Crystal  Space group  Case  Functional  Remark  Result  measured
YBaB12  P4/mmm  -  r2SCAN  -  energy of formation -0.49 eV per atom  -
Ga3Co4V  I4/mmm  -  r2SCAN  -  strain at the best match to MgO(001) that keeps its symmetry 3.3 %; smallest cell that fits MgO(001) within 2% 80 Å²; strain at the best simple match to MgO(001) that keeps its symmetry 3.3 %; strain at the best simple match to MgO(001) 3.3 %  -
YNiPt2  P4/mmm  -  r2SCAN  -  nearest neighbours (Ni–Pt) 2.84 Å; nearest neighbours (Y–Pt) 2.84 Å  -
AlNb6Te  Pm-3  -  r2SCAN  metallic, and in good metals electrons carry most of the heat  electronic thermal conductivity by Wiedemann Franz at 300 K 4.0 W/(m K); bulk over shear modulus 2.49; longitudinal sound speed 5.66 km/s; transverse sound speed 2.89 km/s; mean sound speed 3.24 km/s; Debye temperature 369 K; minimum lattice thermal conductivity 0.93 W/(m K)  -
PrLaTl2S4  P2/m  -  r2SCAN+rVV10  4f levels left out  energy above hull 4 meV/atom; density 5.95 g/cm³; formation energy with spin-orbit coupling -1.666 eV/atom  -
ordered CdTe0.25Se0.5S0.25  I-42m  -  r2SCAN+rVV10  -  mean electron mass 0.11 electron masses  -
KNa2YBr6  R3  (10-14) surface  r2SCAN+rVV10  -  surface energy 0.28 J/m²  -
Ga0.938Mo0.062P  F-43m  random solid solution  r2SCAN  -  energy of formation -0.46 eV per atom  -
GaAl2N2As  I4mm  -  LAK  -  refractive index at 193 nm 1.961; extinction coefficient at 193 nm 2.008  -
half-Heusler NiHoSb  -  -  r2SCAN  -  bulk modulus 102 GPa  -
tetragonal AlPt3  P4/mbm  Rh_{Pt} defect (site 3 of 3), substitution level 1/24  LDA  doubtful: it includes the strain energy of another functional's geometry  substitution energy 0.30 eV  -
SrCu2GeSe4  Ama2  electrons  r2SCAN + spin-orbit coupling  The undoped crystal's own electrons and holes change the coefficient by 10 μV/K or more up to 10¹⁸ per cm³ at 900 K, and the second set's often at heavier doping and lower temperature too. Those values hang on the gap, and on giving electrons and holes the same relaxation time. r2SCAN usually makes a gap too narrow. HSE06 gives these bands a gap of 1.70 eV  Seebeck coefficient at 300 K (doping 1e+18 per cm³) -491 μV/K; Seebeck coefficient at 300 K (doping 1e+19 per cm³) -297 μV/K; Seebeck coefficient at 300 K (doping 1e+20 per cm³) -129 μV/K; Seebeck coefficient at 300 K (doping 1e+21 per cm³) -32 μV/K  -
PtSnZr2  C2/m  periodic 4/4 multilayer  r2SCAN  doubtful: it includes the strain energy of another functional's geometry  energy of formation -0.81 eV per atom  -
InZr2N  Cmcm  -  r2SCAN  -  resistivity times mean free path along worst axis 26.4 ×10⁻¹⁶ Ω m²  -
Al5Ni2Co2Ru  Amm2  -  SOGGA  -  net moment 0.03 μB per atom  -
InSmBa2Te5  Cmc2_1  -  LDA  -  energy of formation -1.32 eV per atom  -
Ga2CuIr4Ni  P4/mmm  -  r2SCAN + spin-orbit coupling  -  spin magnetisation 0.24 T  -
HfTa4W5  P4/mmm  -  PET-OMAD-S (machine-learned potential)  -  elastic constant C44 55.38 GPa; Poisson's ratio (Hill average) 0.384; longitudinal speed of sound in a polycrystal 3.969 km/s; transverse speed of sound in a polycrystal 1.722 km/s; elastic Debye temperature 226.1 K  -
BaMg3Al2  C2/m  -  r2SCAN  -  interband ε2 (3 eV) 11; interband ε2 (5 eV) 2.5  -
YCrP2O8  P-3m1  -  r2SCAN+U shifted to the HSE06 gap  -  refractive index at 589 nm (across c) 1.77; refractive index at 589 nm (along c) 1.82  -
Ti3Er2Si4  P4_12_12  -  r2SCAN  -  mean interband ε2 from 800 to 2500 nm 31  -
Cu2YCaSi2  P-3m1  -  r2SCAN  -  daylight through a 10 nm film 41 %; width of hyperbolic range 0.15 eV; mean interband ε2 from 800 to 2500 nm 34  -
CaCuScTeSe2  Cmcm  -  r2SCAN  without LO-TO splitting  top optical phonon 260 cm⁻¹  -
C18H7F5  C2/c  -  HSE06  -  computed least direct gap 2.54 eV; computed band gap with spin-orbit coupling 2.50 eV  -
HfTa2NbC4  P4/mmm  -  SevenNet-l3i5 (machine-learned potential)  -  lowest optical phonon at the zone centre (negative if imaginary) 94.02 cm⁻¹  -
C18H26K2N2O4S4  P-1  holes in the valence band  HSE06 + spin-orbit coupling  The holes are so heavy that they may hop rather than move in bands, which the calculation assumes  Seebeck coefficient at 900 K (doping 1e+18 per cm³) 755 μV/K; Seebeck coefficient at 900 K (doping 1e+19 per cm³) 556 μV/K; Seebeck coefficient at 900 K (doping 1e+20 per cm³) 358 μV/K; Seebeck coefficient at 900 K (doping 1e+21 per cm³) 155 μV/K  -
GaTi3Mn2S8  R-3m  cell parameters taken from Mn2Cr3GaS8  MACE-MPA-0 (machine-learned potential)  -  elastic constant C44 28.34 GPa; Poisson's ratio (Hill average) 0.338; longitudinal speed of sound in a polycrystal 6.002 km/s; transverse speed of sound in a polycrystal 2.967 km/s; elastic Debye temperature 371.1 K  -
ferroelectric lithium metatantalate  R3c  r2SCAN-optimized structure  QSGW with the vertex  -  computed band gap 6.62 eV  band gap 4.7 eV
calcium scandium oxide  Fd-3m  V_{Ca} defect, under the most favorable growth conditions for the defect  r2SCAN with HSE06 band edges  -  formation energy with Fermi level at valence band top (charge +4) 0.27 eV; formation energy with Fermi level at valence band top (charge +3) 1.13 eV; formation energy with Fermi level at valence band top (charge +1) 3.53 eV; formation energy with Fermi level at valence band top (charge 0) 5.21 eV; formation energy with Fermi level at valence band top (charge -1) 5.51 eV; formation energy with Fermi level at valence band top (charge -2) 7.15 eV  -
La2NiSb  Pnma  (010) surface, 4.5 Å film  PBEsol  -  surface energy 1.12 J/m²  -
FeMn3RbO8  Cm  -  r2SCAN+U  -  net moment 0.00 μB per atom  -
C7H5BrN2  P2_1/c  -  r2SCAN+rVV10  -  energy above hull 296 meV/atom; cohesive energy 5.10 eV/atom; density 2.01 g/cm³  -